## Ca4NTe2 [I4/mmm]
r2SCAN+rVV10 results
DOS at the Fermi level (SOC included): 0.46 per eV per atom

## L10 VPt
PBEsol results
lowest zone-center optical phonon frequency (negative if imaginary): 175.3 cm-1

## Ba2AgMoO6 [C2/m]
r2SCAN results
volume: 14.4 Å^3/atom

## Mg2MnO3 [P-3m1]
r2SCAN+U results
shear modulus G: 105 GPa
Young's modulus E: 260 GPa
negative ratio of transverse to axial strain: 0.24
density: 4.25 g cm⁻³
bulk modulus −V(∂P/∂V): 164 GPa
universal anisotropy: 0.18